With MPB, on r2SCAN+rVV10 with the gap of HSE06, we obtain for In2Mg3S6 (R3, No. 146) a min. wavelength for anomalous dispersion (negative β2) in a waveguide of 777 nm.
Calculations on TiScLaBaO6 (R3, No. 146) (gap: G0W0) with MPB, on r2SCAN with the gap of G0W0 from r2SCAN yield a min. wavelength for anomalous dispersion (negative β2) in a waveguide of 577 nm.
Calculations on CaSrGe (Pnma, No. 62) with MPB, on r2SCAN with the gap of HSE06 (remark: the shortest wavelength that was tried) yield a min. wavelength for anomalous dispersion (negative β2) in a waveguide of 1592 nm.
Calculations on Ba3Sc4O9 (R-3m) with MPB, on r2SCAN with the gap of HSE06 yield a min. wavelength for anomalous dispersion (negative β2) in a waveguide of 608 nm.